{"compound": "Ca2PtRhO6", "space_group": "C2/m", "system": "(001) surface, ending in O over Rh", "method": "DFT (r2SCAN)", "work function [eV]": 5.74}
{"compound": "Au3Y(100) slab", "space_group": "Pmmn, No. 59", "system": "Au3Y-terminated, with Au3Y beneath", "method": "DFT (r2SCAN)", "work function [eV]": 4.13}
{"compound": "GeSc2(100) slab", "space_group": "P4/nmm, No. 129", "system": "10.1 Å slab", "method": "DFT (LDA)", "work function [eV]": 3.29}
{"compound": "SnTe2(01-12) slab", "space_group": "P-3m1, No. 164", "method": "r²SCAN+rVV10", "work function [eV]": 5.29}
{"compound": "AgCuZn2(001) slab", "space_group": "P4/mmm, No. 123", "system": "Zn-terminated, with Cu beneath", "method": "DFT (r2SCAN)", "work function [eV]": 3.92}
{"compound": "CaGa3Zn(100) slab", "space_group": "I4mm, No. 107", "system": "8.3 Å slab", "method": "r²SCAN+SOC", "work function [eV]": 4.02}
{"compound": "BaPt4Ge12", "space_group": "Im-3", "system": "(100) surface, ending in half a plane of Pt over 4 Ge", "method": "DFT (r2SCAN)", "work function [eV]": 4.39}
{"compound": "Cr3Ga2V3(11-20) slab", "space_group": "R32, No. 155", "system": "terminated by 2 Cr, with Cr beneath", "method": "DFT (r2SCAN)", "work function [eV]": 4.07}
{"compound": "GeNb(110) slab", "space_group": "P213, No. 198", "method": "DFT (r2SCAN)", "work function [eV]": 4.65}
{"compound": "GaIrPdSnSr(101) slab", "space_group": "P4/nmm, No. 129", "system": "terminated by 2 Sr, with PdGa beneath", "method": "DFT (r2SCAN)", "work function [eV]": 2.18}
{"compound": "BNbTa(010) slab", "space_group": "Cmcm, No. 63", "system": "Ta-terminated, with Ta beneath", "method": "DFT (r2SCAN)", "work function [eV]": 3.95}
{"compound": "AlFeMn(110) slab", "space_group": "P4/nmm, No. 129", "method": "DFT (r2SCAN)", "work function [eV]": 4.57}
{"compound": "FeTi3S6", "space_group": "P-31c", "system": "(10-10) surface", "method": "DFT (r2SCAN)", "work function [eV]": 5.20}
{"compound": "Co2NiB", "space_group": "Pnma", "system": "(001) surface", "method": "DFT (r2SCAN)", "work function [eV]": 4.87}
{"compound": "AlCu3(101) slab", "space_group": "I4/mmm, No. 139", "system": "Cu-terminated, with Cu and Al beneath", "method": "DFT (r2SCAN)", "work function [eV]": 4.22}
{"compound": "Ir2O6Y(11-20) slab", "space_group": "P-31m, No. 162", "system": "7.8 Å slab", "method": "DFT (LDA)", "remark": "not the ground state; doubtful", "work function [eV]": 5.54}
{"compound": "CoMg2(110) slab", "space_group": "Fm-3m, No. 225", "method": "DFT (r2SCAN)", "work function [eV]": 3.81}
{"compound": "BIr6Zr2(100) slab", "space_group": "Fm-3m, No. 225", "system": "Ir4B-terminated, with Zr2Ir2 beneath", "method": "DFT (r2SCAN)", "work function [eV]": 5.23}
{"compound": "AgPd2Sn(110) slab", "space_group": "Fm-3m, No. 225", "system": "6.8 Å slab", "method": "r²SCAN+SOC", "work function [eV]": 4.61}
{"compound": "HfMg3Rh4(101) slab", "space_group": "P4/mmm, No. 123", "system": "terminated by a half-occupied layer of Mg, with 2 Rh beneath", "method": "DFT (r2SCAN)", "work function [eV]": 3.87}
{"compound": "BaMn2Sn2(101) slab", "space_group": "I4/mmm, No. 139", "system": "Sn-terminated, with Mn beneath", "method": "DFT (r2SCAN)", "work function [eV]": 4.43}
{"compound": "PbSc3Te6(01-18) slab", "space_group": "R-3, No. 148", "method": "DFT (r2SCAN)", "work function [eV]": 5.19}
{"compound": "N15Sc10Ti4(22-1) slab", "space_group": "C2/m, No. 12", "method": "DFT (r2SCAN)", "work function [eV]": 3.16}
{"compound": "Mn(110) slab", "space_group": "P4132, No. 213", "system": "terminated by 2 Mn, with Mn beneath", "measured": "Mn (bcc): work function 4.1 eV", "method": "DFT (r2SCAN)", "work function [eV]": 3.99}